r2SCAN+rVV10 predicts that hafnium scandium oxide glass (Hf$_{0.57}$Sc$_{0.43}$O$_{1.785}$) (remark: a learned potential made the glass; this method failed its lab check; its conductivities tend to be low) has a κ$_{AF}$ at 300 K of 0.923 W/mK and a thermal diffusivity coefficient at 300 K of 0.354 mm²/s.
r2SCAN+rVV10 gives aluminum silicon magnesium oxide glass (Al$_{0.57}$Si$_{0.23}$Mg$_{0.2}$O$_{1.515}$) (remark: a learned potential made the glass; this method failed its lab check; its conductivities tend to be low) a κ$_{AF}$ at 300 K of 1.27 W/mK and a thermal diffusivity coefficient at 300 K of 0.554 mm²/s.